Calculated properties

Crystal, Symmetry, Method, Largest shear thickness coupling k2 [%], Largest clamped film e31f [C/m²], Largest harvesting figure [GPa]
Zn2BiSbO6, "R3, No. 146", DFT (r2SCAN), 6.3, 0.98, 1.9
In5CuSe8, "P-42m, No. 111", r2SCAN+rVV10 and r2SCAN, 2.7, 0.27, 0.69
ZnLi2Ge, "F-43m, No. 216", DFT (r2SCAN), 4.1, 0.91, 2.9
calcium monophosphide, "P-6m2, No. 187", DFT (r2SCAN), 2.4, 0.38, 1.6
TiCrLaCaO6, "Pc, No. 7", r2SCAN+U and HSE06, 0.3, 0.42, 0.74
Fe2La2SrO7, "I4mm, No. 107", r2SCAN+U and HSE06, 1.4, 0.99, 3.3
HfLaSbO6, "P312, No. 149", DFT (r2SCAN), 0.3, 0.28, 0.51
Y4C3, "I-43d, No. 220", DFT (r2SCAN), 30.3, 3.72, 16.4
Cr2CuAgO4, "P-6m2, No. 187", r2SCAN+U and HSE06, 0.0, 0.00, 0
stillwellite-type barium borophosphate, -, DFT (r2SCAN), 0.8, 0.26, 1.0